- La2Zn3Sn [Fmmm]: r2SCAN total spin magnetic moment with spin-orbit coupling 0.81 μB per formula unit
- cubic Ca3Ir3Si8 [F-43m]: r2SCAN total spin magnetic moment with spin-orbit coupling 0.45 μB per formula unit
- monoclinic NaTi2I6 [C2]: r2SCAN+U+rVV10 total spin magnetic moment with spin-orbit coupling 3.01 μB per formula unit
- La5Pb3Se [P63/mcm]: r2SCAN total spin magnetic moment with spin-orbit coupling 1.09 μB per formula unit
- orthorhombic CaHf2F11 [Ibam]: r2SCAN total spin magnetic moment with spin-orbit coupling 1.00 μB per formula unit
- tetragonal TaNi14Si [P4/mmm]: r2SCAN total spin magnetic moment with spin-orbit coupling 5.88 μB per formula unit
- tetragonal U6Ni [I4/mcm]: r2SCAN total spin magnetic moment with spin-orbit coupling 1.52 μB per formula unit
- Sc4Ir3Al [P4/mmm]: r2SCAN total spin magnetic moment with spin-orbit coupling 0.18 μB per formula unit
- orthorhombic Ca5Sn4 [Pnma]: r2SCAN total spin magnetic moment with spin-orbit coupling 0.18 μB per formula unit
- monoclinic Ag3IrCl6F2 [C2/m]: r2SCAN total spin magnetic moment with spin-orbit coupling 1.46 μB per formula unit
- Hf4Co5Zn [P4/mmm]: r2SCAN total spin magnetic moment with spin-orbit coupling 3.00 μB per formula unit
- orthorhombic Y10SiSb5 [Pmc21]: r2SCAN+rVV10 total spin magnetic moment with spin-orbit coupling 1.03 μB per formula unit